At the r²SCAN level, Mn2C (space group Pnnm) shows a volumetric mass density of 6.39 g/cm³.
According to r2SCAN+rVV10, YF3(010) (Pnma) on an Ag2SiO3(011) (P2_12_12_1) substrate has a work of separation of 0.83 J m⁻², a minimum interfacial distance of 2.26 Å and a potential step due to the interface dipole of 1.08 eV.
At the PBEsol level, ZrSi3C4 (space group R3m) shows a harmonic mean of the directional hole effective masses of 0.701 m_0.
At the r2SCAN+rVV10 level, Fr2US3 (space group C2/m) shows a N_V (300 K) of 4.8e+20 per cm³, a valence-band separation E_v1 − E_v2 within the VBM spin channel of 0.00 eV and an energy separation between the spin-up and spin-down valence-band maxima of 1.11 eV.
According to r²SCAN, Ta2NbMo3 (space group P4/mmm) has a ΔH_f of -0.18 eV/atom.
According to r2SCAN+U, PbCuO2Cl (space group Cmcm) has an average Bader volume per Pb atom of 21.7 Å^3, an average Bader volume per Cu atom of 11.1 Å^3, an average Bader volume per O atom of 13.2 Å^3 and an average Bader volume per Cl atom of 29.9 Å^3.
According to r²SCAN, ScHfCuZn (space group P4mm) has a volume-normalized absorption cross section of a small nanosphere in water (400–700 nm) of 18 μm²/μm³ and a volume-normalized absorption cross section of a small nanosphere in water (700–1350 nm) of 6.6 μm²/μm³.
According to r²SCAN, the (111) surface of Mg3N2 (space group Ia-3) has a surface formation energy of 1.24 J m⁻².